SrAu3Sn3 (No. 59) was studied in r²SCAN, where its field gradient Vzz (Sr) equals 1.79 ×10²¹ V/m², its field gradient's asymmetry (Sr) equals 0.94, its quadrupole coupling size (Sr) equals 13.2 MHz and its highest NQR line (Sr) equals 2.04 MHz. Within r²SCAN, the (0001) surface of Zr2Fe3Si (No. 194) (outermost layer half a plane of Si, subsurface Zr) is found to have a moment within spheres of topmost atoms (Zr) of 0.61 μB. the body-centered tetragonal In(101)/rhombohedral Bi2Te3(0001) interface was studied in r²SCAN+rVV10, where its shortest distance across equals 3.16 Å. Within r²SCAN, SrPd2Ga2 (No. 129) is found to have a computed band gap of 0.0 eV. Within r²SCAN, Rh7Ir3 (C2/m) is found to have an interband ε2 (3 eV) of 16 and an interband ε2 (5 eV) of 3.8. AuIn5Te8 (No. 111) was studied in r²SCAN+rVV10, where its mean Bader basin volume (Au) equals 29.5 Å³, its mean Bader basin volume (In) equals 24.7 Å³ and its mean Bader basin volume (Te) equals 41.5 Å³. NaMn6(P3O10)(P2O7)2 (No. 11) was studied in r²SCAN+U, where its field gradient Vzz (Na) equals 0.69 ×10²¹ V/m², its field gradient's asymmetry (Na) equals 0.71, its quadrupole coupling size (Na) equals 1.74 MHz and its highest NQR line (Na) equals 0.943 MHz. La2Pd4Sn3Si (P-4m2) was studied in HISS, where its volume equals 21 Å³/atom.